Simulation summary

formula, symmetry, system, theory, E_surf [J/m2]
La3BiO6, Ia-3, (110) surface, r²SCAN, 0.72